RhS2O6F2 [P-1] by HSE06 => calculated direct band gap 3.45 eV
As4SiSnZn2 [I-4] by r2SCAN => second-order elastic constant C11 106 GPa, second-order elastic constant C12 49.2 GPa, second-order elastic constant C13 51.1 GPa, second-order elastic constant C33 106 GPa, second-order elastic constant C44 53.3 GPa, second-order elastic constant C66 51.9 GPa
Al2GePt5 [Pbam] by r2SCAN => DOS at the Fermi level (SOC included) 0.42 per eV per atom
Hf2N2O [P1] by r2SCAN shifted to the HSE06 gap => photon energy at which the direct absorption coefficient reaches 1 μm⁻¹ 3.79 eV, calculated absorption onset energy minus bandgap 0.64 eV, photon energy at which the direct absorption coefficient reaches 10 μm⁻¹ 4.19 eV, direct optical absorption coefficient α at λ = 589 nm 0.00 per μm, ideal PCE at 0.5 μm absorber thickness (direct transitions only) 0.9 %
Ca2Ge2Ni [C2/m] by r2SCAN => interband ε2 at 3 eV 9.3, interband ε2 at 5 eV 6.4
FeO3Pt [Cmmm] by PBEsol => average volume per atom 10.7 A^3/atom
Ag2CoS4Sn [I-4] by HSEsol => maximum atom-resolved spin moment 2.506 μ_B
Cd2HgTe4Zn [Amm2] by PET-OMAD-S (machine-learned potential) => lowest zone-centre optic mode frequency (negative when imaginary) 17.22 cm-1, directionally averaged lattice thermal conductivity κL at 300 K 1.455 W/m·K, κl,avg (300 K, no isotope scattering) 1.466 W/m·K
MoAu2Cu [P4mm] by PBEsol (remark: without LO-TO splitting) => highest phonon wavenumber at q = 0 (without LO–TO splitting) 232 cm-1
C18H15Br2Sb [Fdd2] by r2SCAN+rVV10 => energy above the convex hull 197 meV atom⁻¹, E_coh 4.97 eV/atom, mass density 2.03 g/cm³, formation energy per atom including spin-orbit coupling 0.014 eV/atom
SSe2Sr3 [P-3m1] by PBEsol => c13 32.65 GPa, c33 78.39 GPa, c44 39.58 GPa, VRH Poisson's ratio 0.235, longitudinal sound speed in the polycrystalline material 4.512 km s⁻¹, transverse sound velocity vt of the polycrystalline aggregate 2.656 km s⁻¹
TaMo [Fd-3m] by LDA => near-Fermi-level density of states (DOS, window half-width ≈ 0.2 eV) 0.655 states/eV per atom, polycrystalline shear modulus in the Voigt-Reuss-Hill approximation 79.44 GPa, Hill-averaged Young's modulus 216.1 GPa, c11 407.6 GPa, c12 183.2 GPa, c44 62.88 GPa
B2MnMo2 (110) surface [P4/mbm], outermost layer Mo, subsurface 2 Mn by r2SCAN => workfunction 4.60 eV
AsAu3Ba [I4mm] by r2SCAN => electric field gradient Vzz at Ba -2.00 ×10²¹ V/m², asymmetry parameter η of the Ba EFG tensor 0.00, Ba NQCC (absolute value) 11.4 MHz, Ba NQR frequency ν_NQR (highest line) 5.71 MHz, electric field gradient Vzz at As 7.35 ×10²¹ V/m², asymmetry parameter η of the As EFG tensor 0.00
BiFeO3(11-20) on a Si(110) substrate by r2SCAN+rVV10 => interfacial work of separation 2.49 J m⁻², closest atomic contact across the interface 1.67 Å, potential step due to the interface dipole -0.557 eV
Gd2Ni2O5 [P4/mmm] by HSE06 => calculated band gap 2.00 eV
RbAg2MnCl6 [P-1] by r2SCAN+U+rVV10 => magnetization M 0.00 μ_B/atom
PtSrZn2 [Cmcm] by r2SCAN => second-order elastic constant C44 19.3 GPa, second-order elastic constant C55 25.1 GPa, second-order elastic constant C66 20.6 GPa
C5H9NO3S [P-1] by r2SCAN+rVV10 => ⟨V_Bader⟩(C) 8.2 Å3, ⟨V_Bader⟩(H) 5.9 Å3, ⟨V_Bader⟩(O) 15.3 Å3, ⟨V_Bader⟩(N) 12.0 Å3, ⟨V_Bader⟩(S) 24.2 Å3
MnRb2Se2 [Ibam] by r2SCAN+rVV10 (remark: without LO-TO splitting) => highest phonon wavenumber at q = 0 (without LO–TO splitting) 231 cm-1
F6InPt [P-1], at 300 K by r2SCAN => lattice thermal conductivity κL of an individual 100 nm crystallite along the a axis 3.1 W/m·K, κL along b in a single 100 nm grain 4.4 W/m·K, lattice contribution to the thermal conductivity along c within one grain of size 100 nm 5.6 W/m·K
Ta69Ti21Zr10 metallic glass by r2SCAN (remark: a learned potential made the glass) => ρ 12.757 g/cm³, average coordination number 12.64, mean bond distance 2.997 Å, energy of formation 0.167 eV/atom
PbFe(SeO4)2 [C2/m] by r2SCAN+U shifted to the HSE06 gap => photon energy at which the direct absorption coefficient reaches 1 μm⁻¹ 3.27 eV, calculated absorption onset energy minus bandgap 0.39 eV, photon energy at which the direct absorption coefficient reaches 10 μm⁻¹ 4.83 eV, direct optical absorption coefficient α at λ = 589 nm 0.00 per μm, ideal PCE at 0.5 μm absorber thickness (direct transitions only) 2.1 %
crystalline IrZn on amorphous HfO2 with 7 O/nm² between them by r2SCAN (remark: a learned potential made the glass; this method failed its lab check) => eWF 5.180 eV
Ba2Cu3F14Sr [C2/c] by r2SCAN => mean net atomic charge of Ba from Bader analysis 1.77 e, mean net atomic charge of Sr from Bader analysis 1.73 e, mean net atomic charge of Cu from Bader analysis 1.65 e, mean net atomic charge of F from Bader analysis -0.73 e
C10H14CuIS2 [C2/m], electrons in the conduction band by r2SCAN + spin-orbit coupling => absolute Seebeck coefficient S(T = 900 K) at doping level N = 1e+18 cm⁻³ -733 μV/K, absolute Seebeck coefficient S(T = 900 K) at doping level N = 1e+19 cm⁻³ -534 μV/K, absolute Seebeck coefficient S(T = 900 K) at doping level N = 1e+20 cm⁻³ -335 μV/K, absolute Seebeck coefficient S(T = 900 K) at doping level N = 1e+21 cm⁻³ -129 μV/K
AlB2LiO5 [C2/c] by r2SCAN => largest phonon frequency in the Brillouin zone 1563 cm-1, maximum ωLO(Γ) 1563 cm-1, ⟨ωph⟩ 596 cm-1, first-moment Debye temperature 1143 K, widest phononic band gap 117 cm-1, phonon zero-point energy EZP 110.8 meV atom⁻¹
Cr4ScW [F-43m] by r2SCAN => ε′(633 nm) 0.17, ε2 at 633 nm 52
Mg2CuAu4Sn [R-3m] by r2SCAN => mean net atomic charge of Mg from Bader analysis 1.64 e, mean net atomic charge of Cu from Bader analysis 0.29 e, mean net atomic charge of Au from Bader analysis -1.00 e, mean net atomic charge of Sn from Bader analysis 0.44 e
AgCrO8P2 [P-1], at 600 K by r2SCAN+U => median vg of heat-carrying phonons along the κ_max direction 2.3 km s⁻¹, median heat-carrier lifetime in the most thermally conductive direction 3.7 ps
In2S2ScSe2 [C2/m], no spin by r2SCAN+rVV10 => mass density 4.81 g/cm³, E_coh 4.14 eV/atom
Pr5Sn3 [I4/mcm], recoil-free γ-ray resonance absorption by tin-119 by r2SCAN => average Mössbauer isomer shift (IS) referenced to CaSnO3 or SnO2 1.84 mm/s